{"formula": "hexagonal BaAgBi", "sg": "No. 194", "case": "under biaxial strain of +3% in the (112̄0) plane", "xc": "r2SCAN+D3(BJ)", "energy relative to the unstrained structure [meV atom⁻¹]": 12.29, "mean in-plane stress (negative in compression) [GPa]": 2.049}